hexagonal La3IrPt2Sn3 (P-62m, No. 189) by DFT (r2SCAN) -> ρ × λ (worst axis) 42.0 ×10⁻¹⁶ Ω m²
Sc4V2Ge3C3 (C2/c) by DFT (r2SCAN) -> occupied Ge 4p band centre relative to EF -3.02 eV, carbon 2p occupation number per atom 3.4, occupied C 2p band centre relative to EF -3.15 eV
C2221 Y3TaO7(100) on I-42d CuAlS2(110) by r²SCAN+rVV10 -> W_sep 1.02 J m⁻², shortest interfacial contact distance 1.74 angstrom, interface dipole (ID) -1.93 eV
cubic ZrRu(100) grown on cubic HfN(100) by r²SCAN+rVV10 -> W_sep 5.48 J m⁻², shortest interfacial contact distance 2.12 angstrom, Φ(film) − Φ(substrate) 1.90 eV
tetragonal UNI (P4/nmm, No. 129) by r²SCAN+rVV10 -> Fermi-level density of states g(EF) in the presence of SOC 0.37 per eV per atom
Fm-3m CaO(100) on I4/mmm CaO2(001), fit 2 by r²SCAN+rVV10 with HSE06 band edges -> valence band step from the substrate to the film 1.24 eV, conduction band step from the substrate to the film 1.44 eV
tetragonal SrTaO2N (P4/mmm, No. 123), (100)-oriented surface by r²SCAN+rVV10 -> γ_surf 1.6 J m⁻²
tetragonal La3Co4B4N3 (I4/mmm, No. 139) by DFT (r2SCAN) -> V/N 12 Å^3/atom